Crystal & Space group & Functional & Result \\
\hline
Rh2 Si2 Sr1 & I4/mmm & r2SCAN & ΔE$_f$ -0.98 eV per atom \\
Ag4 Pd7 & C2/m & SevenNet-l3i5 (machine-learned potential) & lowest Γ-point phonon frequency excluding acoustic modes (imaginary reported as negative) 62.15 1/cm \\